Calculated properties

With DFT (r2SCAN), we obtain for Ac2H4Te [R-3m] a calculated band gap of 2.8 eV. Calculations on Sr5O13P3 [P6_3/m] with DFT (r2SCAN) yield an EFG tensor eigenvalue Vzz for P of 0.34 ×10²¹ V/m² and an asymmetry parameter of the electric field gradient at P of 0.55. Calculations on KBr2F8 [C2/m] with r2SCAN+rVV10 (remark: has imaginary modes) yield a lowest phonon frequency ω_min (imaginary shown as negative) of -46 cm^-1. With r2SCAN+rVV10, we obtain for Ba5Sb4 [Cmce] a mh* along c of 0.38 m₀, a hole effective mass along b of 0.61 m₀ and an a-axis hole mass mh,a of 3.7 m₀. Calculations on CuSrRaO3 [C2/m] with DFT (r2SCAN) yield an effective mass of electrons of 1.50 m₀. With DFT (r2SCAN), we obtain for Ga4NiTm [Cmcm] a rigidity modulus of 53.2 GPa, a tensile modulus of 136 GPa, a Poisson's ratio of 0.28, a density ρ of 8.54 g/cc, a bulk modulus −V(∂P/∂V) of 102 GPa and a universal anisotropy index A^U of 0.37. Calculations on F on S's site next to a vacancy of S in 2H-MoS2 [P63/mmc] with hybrid DFT (HSE06) yield a pair binding energy (positive = bound) for (F_S–V_S)[0] formed from F_S[0] + V_S[0] of 0.30 eV and a pair binding energy (positive = bound) for (F_S–V_S)[1-] formed from F_S[0] + V_S[1-] of 0.17 eV. With PET-OMat-S (machine-learned potential), we obtain for SnCuAg2S4 [Fmm2] a volume of 23 Å³/atom.